Computed values

At the PBEsol+DMFT level, Ti₃CuAg₂S₈ in R3̄m, rhombohedral shows an electronic specific-heat coefficient γ of 10.08 mJ/(mol K²).
According to r²SCAN+rVV10, Rb₃InNp₃S₈ in R3̄m, rhombohedral has an energy above hull (E_hull) of 50 meV/atom, an E_coh per atom of 4.64 eV per atom, a total DOS at the Fermi energy of 0.21 per eV per atom, a band value of the electronic specific heat coefficient of 7.3 mJ/(mol K²), a ρ of 5.09 g/cm^3 and a formation energy with SOC of -1.651 eV per atom.